Simulation summary

Cu₂HgGe₀.₆Sn₀.₄S₄ (No. 121), random solid solution | r2SCAN | volume: 20.5 Å³/atom
Pr₂Ni₁₂P₇ (No. 174) | r2SCAN | permittivity at 633 nm (ε1): -0.69 | permittivity at 633 nm (ε2): 15
wurtzite gallium mononitride, diffusion of interstitial Cr, +3 charge state, unpaired electrons: 3 | HSE06 (remark: this method missed its lab check) | migration barrier (within the (0 0 1) plane): 2.16 eV
TiMnRhIr (F-43m) | r2SCAN | colour CIELAB (L*): 79 | colour CIELAB (a*): -4 | colour CIELAB (b*): -2 | colour CIELAB (C*): 5